BaSr₄S₅ (Immm)
functional: r2SCAN+rVV10
maximum phonon frequency: 289 cm-1
highest LO phonon frequency at Γ: 289 cm-1
⟨ω_ph⟩: 156 cm-1
Debye temperature from the mean lattice vibrational frequency: 299 K
maximum phonon gap width Δω_max: 0 cm-1
zero-point energy: 29.0 meV per atom

Sc₂Pt₃Si₂ (Pbam), electrons
functional: r2SCAN with spin–orbit coupling
remark: The undoped crystal's own electrons and holes change the coefficient by 10 μV/K or more up to 10²¹ per cm³ at 300 K, up to 10²¹ at 600 K and up to 10²¹ at 900 K, and the second set's often at heavier doping and lower temperature too. Those values, of which some even have their sign reversed, hang on the overlap, and on giving electrons and holes the same relaxation time. HSE06 gives these bands no gap
Seebeck coefficient α for a doping density of 1e+18/cm³ at room temperature: 10 uV/K
Seebeck coefficient α for a doping density of 1e+19/cm³ at room temperature: 10 uV/K
Seebeck coefficient α for a doping density of 1e+20/cm³ at room temperature: 10 uV/K
Seebeck coefficient α for a doping density of 1e+21/cm³ at room temperature: 2 uV/K

La2Fe5B4 (Fmmm)
functional: r2SCAN
nearest-neighbour Fe–B distance: 2.02 angstrom
nearest-neighbour La–B distance: 2.89 angstrom

trigonal SiO₂(101̄0) with a WC-type MoP(0001) overlayer
functional: r2SCAN+rVV10 with HSE06 band edges
remark: this method failed a lab check: a barrier's change between two metals on one substrate
electron barrier height: 3.32 eV
hole barrier height: 4.55 eV

ErRuGa₃ (Pm3̄m)
functional: r2SCAN
electron occupation of the 5d subshell per erbium atom: 2.3
occupied Er 5d band centre relative to E_F: -2.81 eV
electron occupation of the 4d subshell per ruthenium atom: 7.4
occupied Ru 4d band centre relative to E_F: -2.15 eV
electron occupation of the 4s subshell per gallium atom: 1.0
occupied Ga 4s band centre relative to E_F: -6.71 eV

VW₂Ru₉ (P4/mmm)
functional: r2SCAN
Fermi-level DOS including spin-orbit effects: 0.90 per eV per atom
SOC-corrected cohesive energy: 6.26 eV atom⁻¹

ScMgIr₄ (F4̄3m)
functional: r2SCAN
plasma frequency ω_p: 3.63 eV
RMS Fermi velocity: 3.16 ×10⁵ m/s
bulk resistivity × electron mean free path: 12.5 ×10⁻¹⁶ Ω m²

Cs₂Mg₂S₃ (C2/m)
functional: r2SCAN+rVV10
conduction-band density-of-states effective mass: 0.34 mₑ
effective density of states in the conduction band at room temperature: 5e+18 per cm³
CB1–CB2 separation: 1.09 eV
effective mass (holes): 2.5 mₑ
valence-band density-of-states effective mass: 4.4 mₑ
N_V (300 K): 2.3e+20 per cm³